Task: estimate the PET-OMat-S (machine-learned potential) result for BGa$_2$AlN$_4$ (space group P-42m, #111).
Answer: unit cell volume 78.62 Å³, number of formula units Z 1 and volume per atom 9.827 Å³

Q: What does SevenNet-0 (machine-learned potential) give for MoPdS$_4$ (space group P2$_1$/c, #14)?
A: The unit cell volume (12 atoms) is 206.1 Å³.

Task: estimate the PET-MAD-S 1.6 (machine-learned potential) result for Ga$_5$N$_2$PBi$_2$ (space group R3m, #160).
Answer: volume of the conventional unit cell (hexagonal axes, Z = 3) 603.6 Å³

Q: What does r2SCAN give for Rh3Cu (space group I4/mmm)?
A: The unit cell volume (Z = 2) is 105.9 Å³.

Task: estimate the vdW-DF2 result for SrPtNi (space group Imma).
Answer: volume of the conventional unit cell 246.3 Å³, number of formula units Z 4 and volume per atom 20.52 Å³

Q: What does r²SCAN+rVV10 give for Cs$_2$WO(O$_2$)F$_4$ (space group P-1, #2)?
A: The volume of the unit cell (Z = 2) is 349.4 Å³.

Q: What does PBEsol give for Ag$_6$TeO$_6$ (space group R-3, #148)?
A: The cell volume V (hexagonal axes, 39 atoms) is 549.5 Å³.

Task: estimate the r2SCAN result for LaPdAl (space group C2/m, #12).
Answer: unit cell volume (Z = 4) 279.0 Å³

Task: estimate the GFN1-xTB (tight binding) result for gamma-CuI (space group F-43m).
Answer: conventional cell volume 237.5 Å³, number of formula units Z 4 and volume per atom 29.68 Å³

Task: estimate the PBEsol result for K$_2$Bi$_2$O$_5$ (space group P1, #1) (remark: doubtful).
Answer: unit cell volume (9 atoms) 177.2 Å³

Q: What does PBEsol give for Ba$_3$SrTaNbO$_9$ (space group P3m1, #156)?
A: The conventional cell volume (15 atoms) is 232.2 Å³.

Q: What does r2SCAN give for Y$_2$PtSi$_3$ (space group Imm2, #44)?
A: The unit cell volume is 233.5 Å³ and the number of formula units Z is 2.

Q: What does r2SCAN give for Sc$_3$RhPt$_2$Ga$_3$ (space group P-62m, #189)?
A: The unit-cell volume is 152.6 Å³, the number of formula units Z is 1 and the volume per atom is 16.96 Å³.

Q: What does PET-MAD-S 1.6 (machine-learned potential) give for ZrVSb (space group I4/mmm)?
A: The cell volume V is 233.9 Å³ and the number of formula units Z is 4.

Task: estimate the r²SCAN+rVV10 result for In2SnS (space group I-42d).
Answer: cell volume V 488.8 Å³ and number of atoms in the cell 16

Task: estimate the HSE06 result for Hg$_3$W$_7$As$_2$S$_{12}$ (space group P-6, #174).
Answer: cell volume (Z = 1) 674.6 Å³ and volume per atom 28.11 Å³